DFT results

## cubic Li3Tl [Fm-3m]
rev-vdW-DF2 results
volume of the conventional unit cell: 298.1 Å³
number of formula units Z: 4
volume per atom: 18.63 Å³

## orthorhombic Ca2CuFe2P4 [Ibam]
DFT-PBE results
volume of the conventional unit cell: 582.1 Å³
number of formula units Z: 4
volume per atom: 16.17 Å³

## monoclinic Ag3CdI3 [C2/m]
r²SCAN+rVV10 results
volume of the conventional unit cell: 989.0 Å³
number of atoms in the cell: 28
volume per atom: 35.32 Å³

## Hf3ZrC2N2 [P4mm]
SCAN results
volume of the conventional unit cell: 96.01 Å³
number of formula units Z: 1

## triclinic C10H10CuN2S8 [P-1]
rVV10 results
volume of the conventional unit cell (Z = 2): 796.9 Å³
volume per atom: 12.85 Å³

## Cu2O(SeO3) [P213]
r²SCAN+U results
volume of the conventional unit cell (56 atoms): 714.0 Å³

## orthorhombic CdSiN2 [Pna21]
DFT-r2SCAN results
volume of the conventional unit cell: 189.6 Å³
number of formula units Z: 4

## trigonal AuCuSn2 [P-3m1]
SevenNet-l3i5 (machine-learned potential) results
volume of the conventional unit cell (Z = 1): 85.72 Å³
volume per atom: 21.43 Å³

## monoclinic lithium metaborate [C2/c]
r²SCAN+D3(BJ) results
volume of the conventional unit cell (Z = 4): 152.6 Å³

## SrCd3O4 [C2/m]
DFT-HSE06 results
volume of the conventional unit cell (16 atoms): 222.6 Å³

## orthorhombic Pd5Ga3 [Pbam]
DFT-r2SCAN results
volume of the conventional unit cell: 233.4 Å³
number of formula units Z: 2

## orthorhombic AgMg2GaSe4 [Pmn21]
DFT-HSE06 results
volume of the conventional unit cell: 413.4 Å³
number of atoms in the cell: 16

## orthorhombic CuAg [Pmmn]
DFT-r2SCAN results
volume of the conventional unit cell: 58.25 Å³
number of formula units Z: 2
volume per atom: 14.56 Å³

## NbMn8Fe3 [P3m1]
N12 results
volume of the conventional unit cell (Z = 1): 134.6 Å³

## orthorhombic Ga2OTeI2 [Pmm2]
r²SCAN+rVV10 results
volume of the conventional unit cell: 151.5 Å³
number of formula units Z: 1

## CuV4S8 [F-43m]
DFT-r2SCAN results
volume of the conventional unit cell (Z = 4): 906.4 Å³

## tetragonal Cd4GeS3Te2 [I4mm]
MACE-MPA-0 (machine-learned potential) results
volume of the conventional unit cell (Z = 2): 508.1 Å³

## orthorhombic K2AgAs [Cmcm]
r²SCAN+rVV10 results
volume of the conventional unit cell (16 atoms): 463.4 Å³

## O3-sodium cobalt oxide [R-3m]
DFT-r2SCAN results
volume of the conventional unit cell (hexagonal axes, Z = 3): 111.4 Å³

## orthorhombic MgLa2 [Cmcm]
DFT-r2SCAN results
volume of the conventional unit cell (12 atoms): 407.4 Å³

## rhombohedral Zr3S5Se [R3]
BEEF-vdW results
volume of the conventional unit cell (hexagonal axes, 27 atoms): 682.4 Å³

## orthorhombic potassium nickel phosphate [Pna21]
PBE+U results
volume of the conventional unit cell: 407.7 Å³
number of atoms in the cell: 28

## triclinic Ag2Hg2SiSe3S2 [P1]
DFT-r2SCAN results
volume of the conventional unit cell (Z = 1): 251.0 Å³

## IrIn2O6 [Pnnm]
r²SCAN+D3(BJ) results
volume of the conventional unit cell: 234.1 Å³
number of formula units Z: 2